Simulation summary

With hybrid DFT (HSE06), we obtain for Sc2CoRuC4 [P-4m2, tetragonal] a unit cell volume (Z = 1) of 85.82 Å³.
Calculations on KCo2RhCl8 [R-3] with r2SCAN+U+rVV10 yield a cell volume V (hexagonal axes) of 841.0 Å³, a number of formula units Z of 3 and a volume per atom of 23.36 Å³.
With r2SCAN+rVV10, we obtain for KSnBi [P63mc, hexagonal] a volume of the unit cell of 226.7 Å³ and a number of formula units Z of 2.
With DFT (LDA), we obtain for SbBN2 [P-6m2, hexagonal] a unit cell volume (Z = 1) of 48.31 Å³.
With DFT (r2SCAN), we obtain for Ni5IrIn3Pb3 [Pmm2, orthorhombic] a cell volume V of 219.6 Å³ and a number of formula units Z of 1.
Calculations on BaBi2O6 [P-31m] with SevenNet-0 (machine-learned potential) yield a unit cell volume of 163.3 Å³ and a number of formula units Z of 1.
Calculations on RbLa2Ti2NbO10 [P4mm, tetragonal] with DFT (r2SCAN) yield a cell volume V of 227.0 Å³, a number of formula units Z of 1 and a volume per atom of 14.19 Å³.
Calculations on Ba2AuN [P63/mmc, hexagonal] with DFT (r2SCAN) yield a unit-cell volume (8 atoms) of 226.4 Å³ and a volume per atom of 28.30 Å³.
With DFT-PBE, we obtain for TiNbO4 [P21, monoclinic] a volume of the conventional unit cell of 125.9 Å³, a number of formula units Z of 2 and a volume per atom of 10.49 Å³.
With DFT (r2SCAN), we obtain for CdTiRuIr [Imm2, orthorhombic] a unit cell volume of 123.1 Å³ and a number of atoms in the cell of 8.
Calculations on In2PAs [P-4m2, tetragonal] with DFT-PBEsol yield a unit cell volume of 106.8 Å³ and a number of formula units Z of 1.
Calculations on SrSnV2O8 [P-3m1] with DFT-PBEsol yield a volume of the unit cell of 184.1 Å³ and a number of formula units Z of 1.
Calculations on LiDyS2 [R-3m] with vdW-DF3-opt2 yield a volume of the conventional unit cell (hexagonal axes, 12 atoms) of 237.8 Å³ and a volume per atom of 19.82 Å³.
Calculations on zirconium trialuminide (Al3Zr) [P4/mmm, tetragonal] with rSCAN yield a cell volume (Z = 1) of 71.04 Å³.
Calculations on tetragonal titanium hydride with DFT-PBEsol yield a volume of the unit cell of 41.76 Å³ and a number of formula units Z of 2.
Calculations on titanium carbide (TiC) [P-6m2, hexagonal] with DFT (LDA) yield a unit cell volume of 20.45 Å³ and a number of atoms in the cell of 2.
Calculations on AgGaTe2 [I-42d] with PET-OMAD-S+D3(BJ) (machine-learned potential) yield a volume of the unit cell (Z = 4) of 461.8 Å³.
Calculations on Sr2VBr6 [C2/m, monoclinic] with r2SCAN+U+rVV10 yield a unit cell volume of 558.7 Å³ and a number of atoms in the cell of 18.
Calculations on Sc6MnNi [Pmc21] with DFT (r2SCAN) yield a unit cell volume of 681.3 Å³ and a number of atoms in the cell of 32.
Calculations on Ni21B6Sn2 [Fm-3m, cubic] with DFT-PBE yield a unit cell volume of 1180 Å³ and a number of atoms in the cell of 116.
With DFT (r2SCAN), we obtain for Sr2Au3Ga6 [P-62m, hexagonal] a unit cell volume (Z = 1) of 234.6 Å³.
Calculations on HfFe6Ge6 [P6/mmm] with DFT-PBE yield a cell volume V of 179.0 Å³ and a number of atoms in the cell of 13.
Calculations on C23H12OS2 [C2] with r2SCAN+rVV10 yield a volume of the conventional unit cell of 1537 Å³, a number of atoms in the cell of 152 and a volume per atom of 10.11 Å³.
With DFT (LDA), we obtain for Ca2MgS3 [P-3m1] a cell volume (6 atoms) of 122.0 Å³.
Calculations on rock-salt uranium arsenide with hybrid DFT (HSE06) (remark: doubtful) yield a unit cell volume (Z = 4) of 213.7 Å³.
With r2SCAN+D4, we obtain for calcium oxide (CaO) [P63/mmc, hexagonal] a unit cell volume of 54.58 Å³, a number of atoms in the cell of 4 and a volume per atom of 13.65 Å³.
With DFT-PBEsol, we obtain for Li3Ge [Fm-3m] (remark: doubtful) a cell volume (Z = 4) of 233.7 Å³.
Calculations on Bi2SSe2 [Cm, monoclinic] with vdW-DF-cx yield a conventional cell volume of 273.7 Å³ and a number of formula units Z of 2.
With HISS, we obtain for Ir2Rh3Pt2 [P-1, triclinic] a cell volume V of 97.55 Å³ and a number of formula units Z of 1.
Calculations on MnFeGe [P4/nmm, tetragonal] with r2SCAN+rVV10 yield a unit cell volume (6 atoms) of 80.04 Å³.
Calculations on scheelite-type lead tungstate [I41/a, tetragonal] with vdW-DF3-opt2 yield a unit cell volume of 361.9 Å³, a number of formula units Z of 4 and a volume per atom of 15.08 Å³.
Calculations on Er4MgCo [F-43m, cubic] with DFT (r2SCAN) yield a volume of the conventional unit cell (Z = 16) of 2386 Å³.